Simulation summary

1. monoclinic SnKF5 (space group C2/c, #15): DFT (r2SCAN) electron effective mass along c 0.68 m_0, electron effective mass along [010] 0.92 m_0, conduction-band effective mass along the bc-plane normal 0.93 m_0
2. Si, Pt–vacancy pair: hybrid DFT (HSE06) (remark: the host may rearrange around v_Si(-2)) pairing energy (EF at the CBM, positive means attraction) 3.97 eV
3. La4PdN (space group C2/c): DFT (r2SCAN) Im ε_inter at ħω = 0.5 eV 74, Im ε_inter at ħω = 0.75 eV 51, Im ε_inter at ħω = 1 eV 35, Im ε_inter at ħω = 1.25 eV 28, Im ε_inter at ħω = 1.5 eV 21, Im ε_inter at ħω = 2 eV 13
4. Y2Mo2Si2C (space group C2/m): DFT (r2SCAN) bulk modulus K 145 GPa
5. orthorhombic PtTe5 (space group Cmmm, #65), 4.5 GPa: r²SCAN+rVV10 (remark: without LO-TO splitting) maximum zone-center phonon frequency (no LO-TO splitting) 168 cm-1
6. GdRh3B (space group Pm-3m): DFT (r2SCAN) (remark: metallic, and in good metals electrons carry most of the heat) K/G 2.15, speed of longitudinal sound waves 5.38 km/s, S-wave velocity VS 2.88 km/s, average elastic wave velocity vm 3.22 km/s, θD 391 K, minimum lattice thermal conductivity 1.0 W/m-K
7. cubic RuCrVSi (space group F-43m, #216): DFT (r2SCAN) Im ε_inter at ħω = 0.5 eV 17, Im ε_inter at ħω = 0.75 eV 20, Im ε_inter at ħω = 1 eV 22, Im ε_inter at ħω = 1.25 eV 17, Im ε_inter at ħω = 1.5 eV 18, Im ε_inter at ħω = 2 eV 20
8. Zr5AlSn3 (space group P63/mcm), Si substituting for Al, 1 in 4: DFT (r2SCAN) density of states N(E) averaged over approximately EF ± 0.4 eV 0.609 states/eV per atom